Within PBEsol+SOC, Ir2GaAl in P4/mmm is found to have a T_c (μ* = 0.10) of 0.00 K and a T_c (μ* = 0.16) of 0.00 K.

Within r2SCAN meta-GGA, La6Sn3O2 in I4/mmm is found to have a T_c (μ* = 0.10) of 0.46 K and a T_c (μ* = 0.16) of 0.00 K.

C11b MoSi2 was studied in r2SCAN meta-GGA, where its T_c (μ* = 0.10) equals 0.00 K and its T_c (μ* = 0.16) equals 0.00 K.

Within r2SCAN meta-GGA, Ti3TaAl2C2 in P3m1 is found to have a T_c (μ* = 0.10) of 0.00 K and a T_c (μ* = 0.16) of 0.00 K.

Within r2SCAN meta-GGA, Cu3Ag in P4/mmm is found to have a T_c (μ* = 0.10) of 0.00 K and a T_c (μ* = 0.16) of 0.00 K.

Within r2SCAN meta-GGA, WAlB in Cmcm is found to have a T_c (μ* = 0.10) of 0.00 K and a T_c (μ* = 0.16) of 0.00 K.

LuZnSn2 in P4/nmm was studied in PBEsol+SOC, where its T_c (μ* = 0.10) equals 1.6 K and its T_c (μ* = 0.16) equals 0.59 K.

Pd5Al3 in Pbam was studied in r2SCAN meta-GGA, where its T_c (μ* = 0.10) equals 0.00 K and its T_c (μ* = 0.16) equals 0.00 K.

Within r2SCAN meta-GGA, Sc3IrZn3Ge2 in P-62m is found to have a T_c (μ* = 0.10) of 1.3 K and a T_c (μ* = 0.16) of 0.30 K.

HfZr2C3 in P-3m1 was studied in r2SCAN meta-GGA, where its T_c (μ* = 0.10) equals 0.00 K and its T_c (μ* = 0.16) equals 0.00 K.

Within PBEsol+SOC, MgPdPt4Sb in P4/mmm is found to have a T_c (μ* = 0.10) of 0.00 K and a T_c (μ* = 0.16) of 0.00 K.

Within PBEsol+SOC, IrTe2 in C2/m is found to have a T_c (μ* = 0.10) of 0.00 K and a T_c (μ* = 0.16) of 0.00 K.

ZrSnTe in P4/nmm was studied in PBEsol+SOC, where its T_c (μ* = 0.10) equals 0.00 K and its T_c (μ* = 0.16) equals 0.00 K.

Mg3Pd4Zn in I4/mmm was studied in r2SCAN meta-GGA, where its T_c (μ* = 0.10) equals 0.00 K and its T_c (μ* = 0.16) equals 0.00 K.

Li2IrSi3 in P6_3/mmc was studied in r2SCAN meta-GGA, where its T_c (μ* = 0.10) equals 3.7 K and its T_c (μ* = 0.16) equals 1.2 K.

ScRuSi in P-62m was studied in r2SCAN meta-GGA, where its T_c (μ* = 0.10) equals 0.46 K and its T_c (μ* = 0.16) equals 0.00 K.